DFT results

defect chalcopyrite cadmium gallium telluride (CdGa2Te4) by GGA-PBEsol → wavenumber of the lowest-lying optical phonon at the Brillouin zone centre (negative if imaginary) 49.45 cm-1, directionally averaged linear coefficient of thermal expansion (CTE) at 300 K 8.590 ppm/K, mode-averaged Grüneisen parameter at T = 300 K 0.614, heat capacity at 300 K under constant pressure 169.68 J/(mol K), S_298.15 308.00 J/(mol K)
trigonal magnesium bismuthide (Mg3Bi2) by PET-OMAD-S (machine-learned potential) → S_298.15 209.80 J/(mol K) [measured: standard entropy 191.9 J/(mol K) (298 K)]
lithium fluoride (LiF) by GGA-PBEsol → directionally averaged linear coefficient of thermal expansion (CTE) at 300 K 31.12 ppm/K, mode-averaged Grüneisen parameter at T = 300 K 1.670, heat capacity at 300 K under constant pressure 42.14 J/(mol K), S_298.15 34.86 J/(mol K) [measured: linear thermal expansion coefficient 37 10⁻⁶/K (273 to 373 K), Grüneisen parameter 1.65 (rock salt, low-temperature limit), heat capacity 9.994 cal/(mol K) (rock-salt), standard entropy 35.65 J/(mol K) (rock-salt, 298 K)]
cubic Ag3TlMg4 (No. 229) by PET-OMAD-S (machine-learned potential) → directionally averaged linear coefficient of thermal expansion (CTE) at 300 K 26.22 ppm/K, mode-averaged Grüneisen parameter at T = 300 K 2.214, heat capacity at 300 K under constant pressure 200.72 J/(mol K), S_298.15 324.56 J/(mol K)
trigonal GaSrGeH (No. 156) by GGA-PBEsol → wavenumber of the lowest-lying optical phonon at the Brillouin zone centre (negative if imaginary) 118.9 cm-1, directionally averaged linear coefficient of thermal expansion (CTE) at 300 K 14.67 ppm/K, linear thermal expansion coefficient perpendicular to the c axis at 300 K 10.69 ppm/K, linear thermal expansivity along c at 300 K 22.64 ppm/K, mode-averaged Grüneisen parameter at T = 300 K 1.234, heat capacity at 300 K under constant pressure 78.64 J/(mol K)
alpha-tantalum hemicarbide (Ta2C) (No. 164) by PET-OMAD-S (machine-learned potential) → S_298.15 74.40 J/(mol K) [measured: standard entropy 83.7 J/(mol K) (hexagonal, 298 K)]
Ca2LaAlO5 (P4mm) by PET-OMat, quasi-harmonic to first order, at constant pressure (on a structure that the potential relaxed and DFT didn't) → heat capacity at constant pressure at 300 K by a learned potential 188.1 J/(mol K)
TaAs2 (I4/mmm) by PET-OMAD-S (machine-learned potential) → wavenumber of the lowest-lying optical phonon at the Brillouin zone centre (negative if imaginary) 136.3 cm-1, directionally averaged linear coefficient of thermal expansion (CTE) at 300 K 11.88 ppm/K, linear thermal expansion coefficient perpendicular to the c axis at 300 K 10.68 ppm/K, linear thermal expansivity along c at 300 K 14.28 ppm/K, mode-averaged Grüneisen parameter at T = 300 K 2.123, heat capacity at 300 K under constant pressure 73.47 J/(mol K)